First-principles data

Compound	Symmetry	Theory	Resistivity times mean free path along worst axis [×10⁻¹⁶ Ω m²]
orthorhombic NiLuGe2	Immm	r2SCAN	29.7
orthorhombic NbHfSb	Pmmn	r2SCAN	43.7